DFT results

## orthorhombic RbCdHfF$_{7}$ (space group Cmcm, orthorhombic)
r²SCAN results
electron effective mass along [001]: 0.58 m₀
a-axis electron effective mass: 0.59 m₀
electron effective mass along [010]: 0.62 m₀

## monoclinic RbThS$_{2}$F (space group P2$_{1}$/m, monoclinic)
r²SCAN+rVV10 results
electron effective mass along [010]: 0.85 m₀
electron effective mass along [001]: 1.0 m₀

## orthorhombic BaSrZr$_{2}$O$_{6}$ (space group Cmmm, orthorhombic)
r²SCAN results
electron effective mass along [001]: 0.38 m₀
a-axis electron effective mass: 0.45 m₀
electron effective mass along [010]: 1.7 m₀

## Ca2ThNpAs4 (space group P2/m)
r²SCAN+rVV10 results
effective electron mass at 3° to the c direction: 2.2 m₀
electron effective mass along [010]: 2.5 m₀
effective mass of electrons at an angle of 3° to the normal of the (100) plane: 4.4 m₀

## tetragonal Cs$_{3}$MoF$_{7}$ (space group P4/mbm, tetragonal)
r²SCAN+U results
electron effective mass along [001]: 7.9 m₀

## tetragonal MnTaWO$_{6}$ (space group P4$_{2}$nm, tetragonal)
r²SCAN+U results
in-plane (ab) electron effective mass: 2.0 m₀
electron effective mass along [001]: 12 m₀

## triclinic C$_{14}$H$_{32}$B$_{2}$MnO$_{18}$ (space group P$\bar{1}$, triclinic)
r²SCAN+rVV10 results
electron effective mass along [001]: 1.2 m₀
electron m* at 6° relative to the a axis: 13 m₀
electron effective mass at 5° from the normal to the ac plane: 45 m₀

## FrBe4As3 (space group P4/mmm)
r²SCAN results
in-plane (ab) electron effective mass: 0.32 m₀
electron effective mass along [001]: 0.53 m₀

## trigonal AsPoBr (space group P3m1, trigonal)
r²SCAN+rVV10 results
in-plane (ab) electron effective mass: 0.18 m₀
electron effective mass along [001]: 0.13 m₀

## trigonal RbTa$_{3}$O$_{6}$(SeO$_{3}$)$_{2}$ (space group P$\bar{3}$m1, trigonal)
r²SCAN results
in-plane (ab) electron effective mass: 0.80 m₀

## monoclinic Cu$_{2}$Ga$_{2}$Te$_{3}$Se (space group C2, monoclinic)
r²SCAN+rVV10 results
electron m* at 19° relative to the a axis: 0.084 m₀
electron effective mass along [010]: 0.097 m₀
electron effective mass at 19° from c*: 0.10 m₀

## monoclinic antimony(III) sulfide (Sb$_{2}$S$_{3}$) (space group C2/m, monoclinic)
r²SCAN+rVV10 results
electron m* at 29° relative to the a axis: 0.39 m₀
electron effective mass along [010]: 0.43 m₀
electron effective mass at 29° from c*: 0.82 m₀